crystal; symmetry; theory; result
BaIn2PbO6; R-3; r2SCAN meta-GGA; cell volume V (hexagonal axes, Z = 3) 526.7 Å³
Ag7AsS6; P213; PBE0; "cell volume 1188 Å³; number of atoms in the cell 56"
RbCr3P5O19; Cm; PBE+U; "volume of the conventional unit cell 805.8 Å³; number of atoms in the cell 56; volume per atom 14.39 Å³"
Cu2InGaSe2S2; Fmm2; DFT (PBEsol); volume of the conventional unit cell (32 atoms) 672.7 Å³
TlAg3F7; Cm; r2SCAN meta-GGA; "unit-cell volume (Z = 2) 327.8 Å³; volume per atom 14.90 Å³"
bismuth(III) telluride; R-3m; PBE+rVV10L; "unit cell volume (hexagonal axes) 521.7 Å³; number of atoms in the cell 15"
Nb2TiMo; P4/mmm; DFT (PBEsol); volume of the conventional unit cell (Z = 1) 66.26 Å³
Mg5TeSe4; I4/mmm; r2SCAN meta-GGA; "unit cell volume 434.8 Å³; number of formula units Z 2; volume per atom 21.74 Å³"
La3Th; P4/mmm; r²SCAN+rVV10; "cell volume 138.1 Å³; number of formula units Z 1"
Hf3Si2; P4/mbm; vdW-DF3-opt2; volume of the conventional unit cell (Z = 2) 178.0 Å³
Pt2PdAl; Fmmm; MACE-MPA-0 (machine-learned potential); "volume of the conventional unit cell 483.5 Å³; number of atoms in the cell 32; volume per atom 15.11 Å³"
Mn5Ti(PO4)6; P2_1; r²SCAN+U; unit cell volume (Z = 2) 845.3 Å³
Mg5PrY2; Fmmm; DFT (PBEsol); volume of the unit cell (Z = 4) 823.6 Å³
YCd4BiO4; P4/mmm; SevenNet-l3i5 (machine-learned potential); volume of the conventional unit cell (10 atoms) 193.7 Å³
Ga2PAs; P4/mmm; PET-MAD-S 1.6 (machine-learned potential); "unit-cell volume 71.33 Å³; number of formula units Z 1"
MgSiAsP; I212121; r2SCAN meta-GGA; "unit-cell volume 352.3 Å³; number of atoms in the cell 16; volume per atom 22.02 Å³"
HfZrSi2O8; I-4m2; DFT-LDA; "unit cell volume 254.3 Å³; number of atoms in the cell 24; volume per atom 10.60 Å³"
γ′-TaCo3; -; DFT (PBEsol); "unit cell volume (4 atoms) 46.53 Å³; volume per atom 11.63 Å³"
Al20Si4P15; Pmma; r2SCAN meta-GGA; "conventional cell volume (Z = 2) 1579 Å³; volume per atom 20.24 Å³"
InGaAl2P4; P-4m2; r2SCAN meta-GGA; "unit cell volume (8 atoms) 173.4 Å³; volume per atom 21.67 Å³"
Sr3Sn2GeF18; R32; r2SCAN meta-GGA; unit-cell volume (hexagonal axes, Z = 3) 1168 Å³
WRe3S3Se5; Pm; vdW-DF; unit cell volume (Z = 1) 258.8 Å³
Ni6Fe2O9; R-3; HSE06 hybrid DFT; "unit-cell volume (hexagonal axes, 51 atoms) 489.1 Å³; volume per atom 9.590 Å³"
LaY4Ag5; P4/mmm; r2SCAN meta-GGA; unit cell volume (10 atoms) 245.5 Å³